Q: What does AM05 give for AgAuSr (space group P1̄, #2)?
A: The unit cell volume is 144.1 Å³, the number of formula units Z is 2 and the volume per atom is 24.01 Å³.

Q: What does PET-MAD-S 1.6 (machine-learned potential) give for ScInN2 (space group P-4m2)?
A: The volume of the conventional unit cell is 60.47 Å³ and the number of atoms in the cell is 4.

Task: estimate the DFT-PBEsol result for LiBa4Ta3O12 (space group R3m).
Answer: conventional cell volume (hexagonal axes) 822.0 Å³ and number of atoms in the cell 60

Task: estimate the r²SCAN+rVV10 result for ZnPdGa2Te5 (space group P3m1).
Answer: unit cell volume 2015 Å³ and number of formula units Z 8

Q: What does DFT-PBEsol give for SnSi (space group Cmc21)?
A: The volume of the unit cell is 215.3 Å³ and the number of formula units Z is 4.

Task: estimate the r²SCAN+rVV10 result for CdZnSb2 (space group P212121).
Answer: volume of the conventional unit cell 422.4 Å³ and number of formula units Z 4

Task: estimate the DFT-PBEsol result for ZrHfO₄ (space group P4/mmm, #123).
Answer: volume of the conventional unit cell (6 atoms) 64.15 Å³

Task: estimate the DFT (r2SCAN) result for WMo2 (space group Fmmm).
Answer: cell volume V (Z = 4) 188.9 Å³ and volume per atom 15.74 Å³

Task: estimate the MS0 result for MoTiGeSi₃ (space group C2, #5).
Answer: conventional cell volume (12 atoms) 168.8 Å³

Q: What does DFT-PBEsol give for HfSe₂ (space group P4₂/nmc, #137)?
A: The unit cell volume is 137.5 Å³ and the number of atoms in the cell is 6.

Task: estimate the DFT (r2SCAN) result for Al₂CuAsSe₂ (space group I4̄m2, #119).
Answer: unit cell volume (Z = 2) 264.4 Å³

Task: estimate the DFT (r2SCAN) result for Al3InO4 (space group Amm2).
Answer: cell volume V 223.9 Å³ and number of atoms in the cell 16

Q: What does DFT (r2SCAN) give for In₅CoHf (space group P4/mmm, #123)?
A: The unit cell volume is 144.8 Å³ and the number of formula units Z is 1.

Q: What does r²SCAN+rVV10 give for AlAgK₂As₂ (space group Ibam, #72)?
A: The unit cell volume (24 atoms) is 592.6 Å³ and the volume per atom is 24.69 Å³.

Q: What does PET-MAD-S 1.6 (machine-learned potential) give for Sc3AlN4 (space group C2/m)?
A: The unit cell volume is 169.0 Å³, the number of formula units Z is 2 and the volume per atom is 10.56 Å³.

Task: estimate the PET-OMAD-S (machine-learned potential) result for Sc₃LaP₄ (space group Pm3̄m, #221).
Answer: unit cell volume 165.0 Å³, number of formula units Z 1 and volume per atom 20.63 Å³

Task: estimate the DFT-PBEsol result for cubic TiSrO₃.
Answer: unit cell volume (5 atoms) 59.13 Å³

Task: estimate the DFT-PBE result for Al₂GaCo₂ (space group P3m1, #156).
Answer: conventional cell volume (Z = 1) 68.27 Å³

Task: estimate the DFT (LDA) result for Cd2HgZn5S8 (space group Pm).
Answer: unit cell volume (16 atoms) 330.2 Å³

Task: estimate the r²SCAN+rVV10 result for InRb₂AsCl₆ (space group Fm3̄m, #225).
Answer: unit cell volume (Z = 4) 1197 Å³

Q: What does CHGNet 0.3.0 (machine-learned potential) give for cubic RuSrO₃?
A: The volume of the conventional unit cell is 63.19 Å³ and the number of formula units Z is 1.

Q: What does DFT-PBEsol give for RbTiTe2 (space group R-3m)?
A: The conventional cell volume (hexagonal axes, Z = 3) is 361.1 Å³ and the volume per atom is 30.09 Å³.

Task: estimate the DFT-PBEsol result for Mg2CdTe3 (space group Cc).
Answer: volume of the unit cell (24 atoms) 806.8 Å³

Q: What does r²SCAN+rVV10 give for Sc2SeS2 (space group Immm)?
A: The conventional cell volume is 224.9 Å³, the number of formula units Z is 2 and the volume per atom is 22.49 Å³.

Q: What does r²SCAN+rVV10 give for TaAgCl₇ (space group P1̄, #2)?
A: The unit-cell volume is 457.6 Å³ and the number of atoms in the cell is 18.

Q: What does DFT (r2SCAN) give for NbLu₃O₇ (space group Cmcm, #63)?
A: The unit-cell volume (44 atoms) is 549.1 Å³.

Q: What does GAM give for VSiP (space group P4/nmm, #129)?
A: The volume of the conventional unit cell (Z = 2) is 71.32 Å³.

Q: What does Stillinger-Weber (force field) give for ZnHgSSe (space group P3m1, #156)?
A: The unit cell volume (8 atoms) is 191.1 Å³.

Q: What does SCAN+rVV10 give for PdMnSeS₃ (space group Cm, #8)?
A: The cell volume (12 atoms) is 230.5 Å³.

Task: estimate the PET-OMAD-S (machine-learned potential) result for lonsdaleite (C) (space group P6₃/mmc, #194).
Answer: unit cell volume 22.56 Å³ and number of atoms in the cell 4

Task: estimate the r²SCAN+D3(BJ)-ATM result for VK₂Cl₃F (space group Immm, #71) (remark: not the ground state).
Answer: unit-cell volume (14 atoms) 322.3 Å³

Q: What does DFT (r2SCAN) give for BiY₂Te (space group Fd3̄m, #227)?
A: The unit cell volume is 1952 Å³, the number of atoms in the cell is 64 and the volume per atom is 30.49 Å³.